Computed values

DFT-r2SCAN predicts that K [Fm-3m] has an ε_2^inter(3 eV) of 0.08 and an ε_2^inter(5 eV) of 0.04.
r2SCAN+rVV10 gives FrZnSbTe3 [Cmcm] an ε_2^inter(3 eV) of 12 and an ε_2^inter(5 eV) of 5.8.